SevenNet-0 (machine-learned potential) gives tetragonal Co<sub>3</sub>Ga<sub>2</sub>Al in P4/mmm, tetragonal a volume of the unit cell (Z = 1) of 71.38 Å³ and a volume per atom of 11.90 Å³. r²SCAN predicts that monoclinic K<sub>2</sub>ScPuO<sub>4</sub> in P2/m, monoclinic has a cell volume V of 123.8 Å³ and a number of formula units Z of 1. r2SCAN+D4 predicts that cubic silver(I) phosphate has a unit cell volume of 215.0 Å³ and a number of formula units Z of 2. PBEsol predicts that CaZnAsF in P4/nmm has a unit cell volume (8 atoms) of 135.8 Å³. PET-OMat-S (machine-learned potential) gives monoclinic PtLiAgH<sub>2</sub> in C2/c, monoclinic a cell volume (Z = 4) of 226.0 Å³ and a volume per atom of 11.30 Å³. PBEsol gives trigonal CrMo<sub>3</sub>C<sub>2</sub>N<sub>2</sub> in P3m1, trigonal a cell volume V of 75.99 Å³, a number of atoms in the cell of 8 and a volume per atom of 9.499 Å³. LDA predicts that rock-salt lanthanum mononitride has a volume of the unit cell of 141.9 Å³, a number of atoms in the cell of 8 and a volume per atom of 17.74 Å³. r2SCAN+D3(BJ)-ATM gives monoclinic CaSiP<sub>2</sub>O<sub>8</sub> in C2/m, monoclinic a unit cell volume of 260.5 Å³, a number of atoms in the cell of 24 and a volume per atom of 10.85 Å³.